DFT results

Crystal	Space group	Case	Method	Seebeck coefficient S at T = 900 K and doping concentration 1e+18 cm⁻³ [μV/K]	Seebeck coefficient S at T = 900 K and doping concentration 1e+19 cm⁻³ [μV/K]	Seebeck coefficient S at T = 900 K and doping concentration 1e+20 cm⁻³ [μV/K]	Seebeck coefficient S at T = 900 K and doping concentration 1e+21 cm⁻³ [μV/K]
ZnGeN2	P21/c	holes	HSE06 + SOC	763	565	368	182